r2SCAN with spin–orbit coupling predicts that free carriers (electrons) in TiP2 (space group Pnma, #62) (remark: The undoped crystal's own electrons and holes change the coefficient by 10 μV/K or more up to 10²¹ per cm³ at 300 K, up to 10²¹ at 600 K and up to 10²¹ at 900 K, and the second set's often at heavier doping and lower temperature too. Those values hang on the overlap, and on giving electrons and holes the same relaxation time. r2SCAN can close a real gap) has a Seebeck coefficient at 900 K (doping 1e+18 per cm³) of -26 μV/K, a Seebeck coefficient at 900 K (doping 1e+19 per cm³) of -26 μV/K, a Seebeck coefficient at 900 K (doping 1e+20 per cm³) of -28 μV/K and a Seebeck coefficient at 900 K (doping 1e+21 per cm³) of -38 μV/K.
r2SCAN with spin–orbit coupling gives p-type conduction in Zn2InTaN4 (space group Pmn2_1, #31) a Seebeck coefficient at 900 K (doping 1e+18 per cm³) of 752 μV/K, a Seebeck coefficient at 900 K (doping 1e+19 per cm³) of 554 μV/K, a Seebeck coefficient at 900 K (doping 1e+20 per cm³) of 359 μV/K and a Seebeck coefficient at 900 K (doping 1e+21 per cm³) of 182 μV/K.
HSE06 with spin–orbit coupling gives free carriers (electrons) in AgGaOS (space group P2_1/c, #14) a Seebeck coefficient at 900 K (doping 1e+18 per cm³) of -492 μV/K, a Seebeck coefficient at 900 K (doping 1e+19 per cm³) of -297 μV/K and a Seebeck coefficient at 900 K (doping 1e+20 per cm³) of -131 μV/K.
HSE06 with spin–orbit coupling gives free carriers (electrons) in Sr2MgWN4 (space group Pmmn, #59) a Seebeck coefficient at 900 K (doping 1e+18 per cm³) of -666 μV/K, a Seebeck coefficient at 900 K (doping 1e+19 per cm³) of -468 μV/K, a Seebeck coefficient at 900 K (doping 1e+20 per cm³) of -271 μV/K and a Seebeck coefficient at 900 K (doping 1e+21 per cm³) of -94 μV/K.
HSE06 with spin–orbit coupling gives free carriers (electrons) in Ag2InGaS4 (space group I-4, #82) a Seebeck coefficient at 900 K (doping 1e+18 per cm³) of -423 μV/K, a Seebeck coefficient at 900 K (doping 1e+19 per cm³) of -232 μV/K and a Seebeck coefficient at 900 K (doping 1e+20 per cm³) of -85 μV/K.
r2SCAN with spin–orbit coupling gives p-type conduction in YScO2S (space group P4mm, #99) a Seebeck coefficient at 900 K (doping 1e+18 per cm³) of 820 μV/K, a Seebeck coefficient at 900 K (doping 1e+19 per cm³) of 622 μV/K, a Seebeck coefficient at 900 K (doping 1e+20 per cm³) of 424 μV/K and a Seebeck coefficient at 900 K (doping 1e+21 per cm³) of 229 μV/K.
r2SCAN with spin–orbit coupling gives free carriers (electrons) in MgHfF6 (space group Fm-3m, #225) (remark: The electrons are so heavy that they may hop rather than move in bands, which the calculation assumes) a Seebeck coefficient at 900 K (doping 1e+18 per cm³) of -913 μV/K, a Seebeck coefficient at 900 K (doping 1e+19 per cm³) of -715 μV/K, a Seebeck coefficient at 900 K (doping 1e+20 per cm³) of -517 μV/K and a Seebeck coefficient at 900 K (doping 1e+21 per cm³) of -318 μV/K.
r2SCAN with spin–orbit coupling predicts that p-type conduction in CaAgAlF6 (space group P-31c, #163) (remark: The holes are so heavy that they may hop rather than move in bands, which the calculation assumes) has a Seebeck coefficient at 900 K (doping 1e+18 per cm³) of 874 μV/K, a Seebeck coefficient at 900 K (doping 1e+19 per cm³) of 676 μV/K, a Seebeck coefficient at 900 K (doping 1e+20 per cm³) of 477 μV/K and a Seebeck coefficient at 900 K (doping 1e+21 per cm³) of 277 μV/K.